Crystal; Space group; Method; Result
CaY2Se4; Fd-3m; PBEsol; "unit cell volume 1671 Å³; number of atoms in the cell 56"
δ-dierbium trisulfide; P2_1/m; HSE06+D3; "conventional cell volume (30 atoms) 663.6 Å³; volume per atom 22.12 Å³"
AlIn2Sb3; P3m1; PBE; "volume of the conventional unit cell 205.9 Å³; number of formula units Z 1"
Al4CuCo2; I4/mmm; EAM (force field); "volume of the conventional unit cell 199.4 Å³; number of formula units Z 2"
PtP3; Im-3; r2SCAN; unit-cell volume (Z = 8) 540.2 Å³
Al6ZnMg2; C2/m; r2SCAN; "unit-cell volume 326.3 Å³; number of atoms in the cell 18"
MoKrI3; Pmma; r2SCAN+rVV10; "volume of the unit cell 379.9 Å³; number of atoms in the cell 10"
manganese gallium sulfide; I-4; r2SCAN; cell volume (14 atoms) 306.2 Å³
Hg2SiSe4; I-42m; r2SCAN; "conventional cell volume 395.5 Å³; number of formula units Z 2"
InZn2La3; Cmmm; r2SCAN; unit-cell volume (Z = 2) 337.7 Å³
Ca5CAs2; P2_1/c; r2SCAN; "volume of the unit cell 813.8 Å³; number of atoms in the cell 32"
In3Au6Nb2Ta; Cmmm; BEEF-vdW; cell volume (24 atoms) 466.7 Å³